Computed values

We ran r²SCAN on YScAl (Cmcm, orthorhombic) and found that its cell volume per atom is 24.0 Å³ per atom.